Calculated properties

Compound, Symmetry, Functional, Largest ω_LO among the polar modes [1/cm]
spinel CoCr2O4, Fd-3m, PBEsol+U, 672
monoclinic La2Te4O11, C2/c, DFT-r2SCAN, 813
cubic PtGeTe, P213, DFT-r2SCAN, 226
hafnon (HfSiO4), -, DFT-r2SCAN, 1110
monoclinic BaMgF6, C2/m, r²SCAN and HSE06, 590
hexagonal Na6MnO4, P63mc, r²SCAN+U and HSE06, 562
monoclinic BaMo2TeO9, -, DFT-r2SCAN, 946
orthorhombic BaSrGeO4, P212121, DFT-r2SCAN, 813